First-principles data

Crystal	Space group	Case	Functional	Remark	Result
Sc4SeS2	No. 166	-	DFT-r2SCAN	-	Sc-3d N(EF) per eV per Sc atom 0.63; Se-4p N(EF) per eV per Se atom 0.035; S-3p N(EF) per eV per S atom 0.067
Sc2Rh5GaB2	No. 127	neutral antisite gallium on the rhodium sublattice (Ga_Rh) (14-fold site), periodic cell with 40 atoms	DFT-r2SCAN	-	largest host-atom relaxation distance 0.090 Å
crystalline Zr3W on amorphous HfO2 with 4.5 O/nm² between them	-	-	DFT-r2SCAN	a learned potential made the glass; this method failed its lab check	Φm,eff 3.527 eV
La3Ni4Ga2	No. 12	-	DFT-r2SCAN	-	√⟨u²⟩ per Cartesian component for La at 0 K 0.041 Å; √⟨u²⟩ per Cartesian component for Ni at 0 K 0.050 Å; √⟨u²⟩ per Cartesian component for Ga at 0 K 0.045 Å
TlZnAsO4	No. 4	-	DFT-r2SCAN	signs depend on the cell's orientation	piezoelectric polarisation per unit strain, e14 -0.01 C/m2; piezoelectric polarisation per unit strain, e16 -0.12 C/m2; piezoelectric polarisation per unit strain, e21 0.20 C/m2; piezoelectric polarisation per unit strain, e22 0.41 C/m2; piezoelectric polarisation per unit strain, e23 -0.13 C/m2; piezoelectric polarisation per unit strain, e25 0.05 C/m2
Cs2PbClBr5	No. 107	-	DFT-PBEsol	-	formation energy from the elements -1.3 eV atom⁻¹
ZrTi3Si4	Cm	-1% uniaxial strain along [100]	DFT-PBEsol	-	N(E) within ~0.2 eV of EF 0.388 states/eV per atom; E_strained − E_unstrained 0.815 meV per atom; uniaxial stress σ (positive in tension) -1.656 GPa
La7PdCl12	P-1	-	r2SCAN+rVV10	-	formation energy from the elements -2.3 eV atom⁻¹
Ba2PdRuO6	No. 87	-	DFT-r2SCAN	-	worst-axis ρ0λ 742 ×10⁻¹⁶ Ω m²
Y6GeC2Se3	C2/m	-	DFT-r2SCAN	-	C46 -5.1 GPa
Ba8BiP4	No. 12	-	r2SCAN+rVV10	-	g(EF) 0.18 per eV per atom
copper gallium diselenide (CuGaSe2)	No. 156	-	DFT-r2SCAN	may be too low, without LO-TO splitting	high-frequency edge of the phonon DOS 285 1/cm
rhombohedral RbSmO2(0001)/trigonal La2O3(0001) stack, coincidence cell 2	-	-	r2SCAN+rVV10	-	ideal work of separation 0.203 J m⁻²; shortest nearest-neighbour distance across the interface 3.31 Å; interfacial dipole -0.455 eV
Ti2MnRh2AuGa2	No. 115	-	HSE12+SOC	-	volume per atom 14 Å^3/atom
AgMnF5	No. 2	-	r2SCAN+U	-	μ_0M_s 0.36 T; Fermi-level spin polarization 100 %
LiCaGaF6 (11-20)	No. 149	5.1 Å slab	DFT-PBEsol	-	surface energy σ 0.6 J m⁻²
ScWO4	No. 65	-	r2SCAN+U	-	√⟨u²⟩ per Cartesian component for Sc at 0 K 0.041 Å; √⟨u²⟩ per Cartesian component for W at 0 K 0.027 Å; √⟨u²⟩ per Cartesian component for O at 0 K 0.054 Å
WRh3	P63/mmc	Mg substituting for W, 1 in 6	DFT-PBEsol	-	energy of substitution 0.0 eV
In4Se3S	No. 160	-	rVV10	-	lowest Γ-point phonon frequency excluding acoustic modes (imaginary reported as negative) 19.79 1/cm
Hf3TaMn3Fe5	No. 156	-	DFT-r2SCAN	-	worst-axis ρ0λ 30.9 ×10⁻¹⁶ Ω m²; degree of spin polarization of the current 14 %
PrAuAl	Pnma	-	DFT-r2SCAN	-	volume per atom 23 Å^3/atom
Ti4O5F	No. 5	-	DFT-r2SCAN	-	volume per atom 11 Å^3/atom
RuPtCuAl6	No. 99	-	DFT-r2SCAN	-	unit-cell parameter a 4.288 Å; cell parameter along the c axis 8.229 Å; calculated density 5.724 g/cm³; nearest-neighbor distance averaged over all atoms 2.528 Å; mean bond length at the Cu site for 10-fold coordination 2.566 Å
SrCuSb	No. 187	-	SCAN	-	formation energy from the elements -0.8 eV atom⁻¹